First-principles data

CaSn2B2O6 [No. 147] was studied in r2SCAN, where its unit cell volume equals 172.4 Å³ and its number of atoms in the cell equals 11.
KH2PO3S [No. 8] was studied in HSE06+D3, where its unit cell volume (16 atoms) equals 221.9 Å³.
Within PET-OMat-S (machine-learned potential), zirconium titanium nitride (Zr2Ti3N5) [No. 71] is found to have a unit cell volume of 214.6 Å³ and a number of formula units Z of 2.
Within PBE, wurtzite aluminum antimonide [No. 186] is found to have a unit cell volume (4 atoms) of 120.3 Å³ and a volume per atom of 30.07 Å³.
AgNa4Cl5 [Immm] was studied in PBEsol, where its unit cell volume equals 431.0 Å³ and its number of formula units Z equals 2.
manganese cobalt bismuth sulfide (MnCo2Bi3S6) [No. 12] was studied in MACE-MPA-0 (machine-learned potential), where its unit cell volume equals 501.7 Å³ and its number of atoms in the cell equals 24.
InBN2 [P-4m2] was studied in revPBE, where its unit cell volume (4 atoms) equals 41.69 Å³.
Within r2SCAN, Be2Cd2S3Se [No. 25] is found to have a unit cell volume of 160.7 Å³ and a number of formula units Z of 1.
C14 Cr2Ti was studied in r2SCAN, where its unit cell volume equals 159.0 Å³ and its number of formula units Z equals 4.
Mg2BeO3 [C2/c] was studied in HSE06, where its unit cell volume (48 atoms) equals 472.8 Å³.
Within PBEsol, Mo2AlNi intermetallic [No. 65] is found to have a unit cell volume of 110.6 Å³ and a number of formula units Z of 2.
Within r2SCAN, CuNa2PS4 [No. 82] is found to have a unit cell volume (Z = 2) of 334.8 Å³ and a volume per atom of 20.93 Å³.
ScTiN [P-6m2] was studied in HSE06, where its unit cell volume equals 82.60 Å³, its number of formula units Z equals 2 and its volume per atom equals 13.77 Å³.
Zn6MgCa3N6F2 [No. 160] was studied in r2SCAN, where its unit cell volume (hexagonal axes) equals 652.3 Å³, its number of atoms in the cell equals 54 and its volume per atom equals 12.08 Å³.
silver manganese telluride (AgMn2Te4) [No. 227] was studied in PBE, where its unit cell volume (Z = 8) equals 1546 Å³.
Within r2SCAN, MnPd3Cu4 intermetallic [No. 139] is found to have a unit cell volume of 212.0 Å³ and a number of formula units Z of 2.